{"compound": "stannite-type CuZn2GaSe4", "method": "r2SCAN+rVV10", "share of the equilibrium shape on {001} [%]": 2.2}